When tetragonal perovskite TiSnO3 (P4mm) is calculated with r2SCAN, an upper bound, the depth of the polar well is 117.7 meV per atom and the barrier to reversing the polarisation is 117.7 meV per atom.